Ba3Al2Se6(11-1) (space group C2/c), top layer Se, then Ba, from the bulk band edges / r2SCAN+rVV10 / surface electron affinity 2.1 eV
Be2SiC2 (space group P4_2/nmc) / hybrid DFT (HSE06) / calculated band gap 1.7 eV
Y5RhS4 (space group I4/mmm) / DFT (r2SCAN) / field gradient Vzz (Rh) 3.89 ×10²¹ V/m² / field gradient's asymmetry (Rh) 0.00
Mg11Mn7V6O24 (space group P-4m2) / r2SCAN+U / volume 10 Å³/atom
Sr5Te4Se (space group I4/mmm), 300 K / r2SCAN+rVV10 / cubic forces at classical thermal displacements percent of harmonic 18 / four phonon percent of heat carrying phonons scattering 17 / tunnelling percent of conductivity 4
w-aluminum nitride, interstitial H (H_i) / PBE0 / transition level above valence band (+1/-1) 3.61 eV
CdBeSe2 (space group Pna2_1), electron carriers / HSE06 with spin–orbit coupling / highest power factor over relaxation time (300 K) 1.8 ×10¹⁰ W/(m K² s) / highest power factor over relaxation time (600 K) 4.8 ×10¹⁰ W/(m K² s) / highest power factor over relaxation time (900 K) 8.4 ×10¹⁰ W/(m K² s)
SrAgZn2Sn (space group Imm2) / DFT (r2SCAN) / elastic constant (C66) 14.7 GPa
Hf3ZrRu4 (space group Pmmm) / DFT (r2SCAN) / formation energy -0.8 eV/atom
La2SbTe3(100) (space group P4/nmm), film thickness 11.1 Å / r2SCAN+SOC / work function 4.7 eV
URuGa (space group P-62m) / DFT (r2SCAN) / resistivity times mean free path along worst axis 22.9 ×10⁻¹⁶ Ω m² / spin polarisation of current -59 %
hexachlorobenzene (space group P2_1/c), +1% (100) biaxial strain / r2SCAN+D3(BJ) / electron effective mass 0.81 m_e